Computed values

compound; space group; theory; result
V4Mn5O12; C2/c, monoclinic; r2SCAN+U; cell volume (Z = 4) 946.7 Å³
SmFeGe; P4/nmm; DFT (PBEsol); "volume of the unit cell 111.9 Å³; number of atoms in the cell 6; volume per atom 18.65 Å³"